DFT results

| compound | symmetry | system | method | remark | result |
|---|---|---|---|---|---|
| Mg5VO6 | C2/m | - | r2SCAN+U | without LO-TO splitting | highest optical phonon frequency at Γ 586 1/cm |
| BaAl2Te4 | P4/nbm | tellurium vacancy (V_Te), in the growth limit that most favours this defect | r2SCAN+rVV10 with HSE06 band edges | further charges may be stable | formation energy in the +2 charge state with the Fermi level at the valence band maximum 0.18 eV; formation energy in the +1 charge state with the Fermi level at the valence band maximum 1.09 eV; formation energy in the 0 charge state with the Fermi level at the valence band maximum 1.80 eV |
| Sr2GaNbO6 | I4/m | - | DFT (r2SCAN) | - | mass per unit volume 5.88 g/cm^3 |
| cubic SiGe(110) on top of rhombohedral Bi2Te3(0001) | - | - | r2SCAN+rVV10 | - | W_sep 0.61 J/m2; d_min (film–substrate) 2.59 Å |
| BaLa3 | P4/mmm | - | DFT (r2SCAN) | - | σ_abs/V for a small spherical nanoparticle in water at λ = 400–700 nm 20 μm²/μm³; σ_abs/V for a small spherical nanoparticle in water at λ = 700–1350 nm 4.2 μm²/μm³ |
| BaPr2MnS5 | I4/mcm | at 300 K | DFT (r2SCAN) | - | percentage ratio of third-order to harmonic forces under classical thermal sampling 18; four-phonon scattering as a percentage of all scattering of heat-carrying phonons 11; percentage of lattice thermal conductivity from wave-like tunnelling 20 |
| Ba3SrBi2O9 | P-3m1 | holes in the valence band | r2SCAN+SOC | The undoped crystal's own electrons and holes change the coefficient by 10 μV/K or more up to 10¹⁸ per cm³ at 600 K and up to 10²⁰ at 900 K, and the second set's often at heavier doping and lower temperature too. Those values, of which some even have their sign reversed, hang on the gap, and on giving electrons and holes the same relaxation time. r2SCAN usually makes a gap too narrow | Seebeck coefficient at 600 K and a carrier concentration of 1e+18 cm⁻³ 418 μV K⁻¹; Seebeck coefficient at 600 K and a carrier concentration of 1e+19 cm⁻³ 612 μV K⁻¹; Seebeck coefficient at 600 K and a carrier concentration of 1e+20 cm⁻³ 420 μV K⁻¹; Seebeck coefficient at 600 K and a carrier concentration of 1e+21 cm⁻³ 223 μV K⁻¹ |
| V3Cr2Ga2 | C2/m | - | DFT (r2SCAN) | - | abs(CQ) for Ga 15.2 MHz; highest ν_NQR(Ga) 8.13 MHz |
| wurtzite HgTe | P63mc | - | r2SCAN+rVV10 | - | real dielectric function ε1(633 nm) 12; imaginary dielectric function ε2(633 nm) 6.9 |
| NiReF6 | R-3 | - | r2SCAN+U | - | mean Bader atomic volume of nickel 8.7 Å^3; mean Bader atomic volume of rhenium 11.5 Å^3; mean Bader atomic volume of fluorine 13.3 Å^3 |
| Na2Mn(SO4)2 | C2/c | - | r2SCAN+SOC | - | anisotropy constant K 0.028 MJ/m³; magnetic anisotropy ΔE 0.027 meV per magnetic atom |
| FeNiIr4Ga2 | P4/mmm | - | DFT (r2SCAN) | - | formation energy per atom -0.29 eV/atom |
| MgZnSi2As4 | I-4 | - | DFT (r2SCAN) | - | stiffness coefficient c16 -0.8 GPa |
| CsAg2HgF8 | P-1 | - | DFT (r2SCAN) | - | electronic density of states N(EF) with SO coupling 0.44 per eV per atom |
| MgIn2As2 | P63/mmc | - | DFT (r2SCAN) | - | distance between the nearest indium and arsenic atoms 2.69 Å; distance between the nearest magnesium and arsenic atoms 2.85 Å |
| Mn5GeB2 | I4/mcm | - | DFT (r2SCAN) | metallic, and in good metals electrons carry most of the heat | Pugh ratio (K/G) 1.14; longitudinal sound velocity vL 6.19 km/s; transverse elastic wave velocity vt 3.94 km/s; mean acoustic wave velocity 4.33 km/s; ΘD 584 K; minimum lattice contribution to the thermal conductivity 1.6 W/(m·K) |
| LaNi3Ga2 | P6/mmm | - | DFT (r2SCAN) | - | Pugh ratio (K/G) 2.23; longitudinal sound velocity vL 4.99 km/s; transverse elastic wave velocity vt 2.64 km/s; mean acoustic wave velocity 2.95 km/s; ΘD 352 K; minimum lattice contribution to the thermal conductivity 0.92 W/(m·K) |
| CuMg2InS4 | I-42m | negative charge carriers (e⁻) | HSE06+SOC | - | Seebeck coefficient at 600 K and a carrier concentration of 1e+18 cm⁻³ -401 μV K⁻¹; Seebeck coefficient at 600 K and a carrier concentration of 1e+19 cm⁻³ -211 μV K⁻¹; Seebeck coefficient at 600 K and a carrier concentration of 1e+20 cm⁻³ -71 μV K⁻¹ |
| NaPuF4 | P4/mmm | - | DFT (r2SCAN) | - | energy above hull (E_hull) 10 meV/atom; E_coh 5.07 eV/atom; mass per unit volume 6.60 g/cm^3 |
| Cs2Li2ZrTe4 | C222 | - | r2SCAN+rVV10 | - | distance between the nearest zirconium and tellurium atoms 2.74 Å; distance between the nearest lithium and tellurium atoms 2.81 Å; distance between the nearest cesium and tellurium atoms 3.97 Å |
| Zr3PdS | Cmcm | - | DFT (r2SCAN) | - | g(EF) 0.72 per eV per atom |
| Zr2SnO5 | Pca21 | - | hybrid DFT (HSE06) | - | computed band gap 3.07 eV |
| RaPbI4 | C2/m | - | r2SCAN+rVV10 shifted to the HSE06 gap | - | index of refraction at 22° to the a-axis for a wavelength of 589 nm 2.18; n (λ = 589 nm, E at 10° to c) 2.24; refractive index along the b axis at 589 nm 2.28 |
| LiLa2HO3 | Immm | holes in the valence band | HSE06+SOC | - | Seebeck coefficient at 600 K and a carrier concentration of 1e+18 cm⁻³ 632 μV K⁻¹; Seebeck coefficient at 600 K and a carrier concentration of 1e+19 cm⁻³ 434 μV K⁻¹; Seebeck coefficient at 600 K and a carrier concentration of 1e+20 cm⁻³ 236 μV K⁻¹; Seebeck coefficient at 600 K and a carrier concentration of 1e+21 cm⁻³ 59 μV K⁻¹ |
| Y2V3O9 | P21 | - | r2SCAN+U | - | magnetic moment 0.21 μB/atom |
| Ca3BN3 | P4/mmm | neutral calcium vacancy (V_Ca), 2h position, fractional coordinates 0.5, 0.5, 0.28, under calcium-rich conditions | DFT (r2SCAN) | - | unrelaxed formation energy E_f 4.44 eV |
| Ba2ZnAsN | P21/m | for T = 600 K | r2SCAN+rVV10 | - | a-axis lattice thermal conductivity of a single 100 nm grain 0.84 W/(m·K); lattice thermal conductivity along the b axis within a single 100 nm grain 1.5 W/(m·K); grain-interior phonon thermal conductivity parallel to c at 100 nm grain size 0.75 W/(m·K) |
| MnIr2Pd | P4/nmm | - | DFT (r2SCAN) | - | mass per unit volume 15.86 g/cm^3; E_hull (compound itself excluded from the hull) 57 meV/atom; E_coh 5.62 eV/atom; density of states at the Fermi energy 0.69 per eV per atom |
| Pb2SmAl3O8 | Pn-3m | substitutional zirconium impurity at the samarium site (Zr_Sm) | r2SCAN with HSE06 band edges | further charges may be stable; The perfect crystal gains by a distortion that a defect or a carrier set off in another calculation, so it is probably unstable at 0 K, and these numbers are for the undistorted form | emission bandwidth at 300 K for hole capture by a center of charge 0 0.59 eV |
| KCu2VS4 | Ama2 | - | DFT (r2SCAN) | - | F_vib(50 K) 39 meV/atom; F_vib(100 K) 35 meV/atom; F_vib(200 K) 16 meV/atom; F_vib(298 K) -12 meV/atom; F_vib(600 K) -139 meV/atom; F_vib(1000 K) -367 meV/atom |
| amorphous B0.267C0.733:H (14 at.% H, 1.916 g/cc) | - | - | r2SCAN+rVV10 | a learned potential made the glass | E-modulus 180.570 GPa; mean coordination number 3.399; mean bond distance 1.526 Å; E_form 0.354 eV/atom; pressure P 0.779 GPa |
| stannite Cu2MnSnS4 | I-42m | +1% biaxial strain in the (110) plane | hybrid DFT (HSE06) | - | atomic volume 21.1 Å3/atom |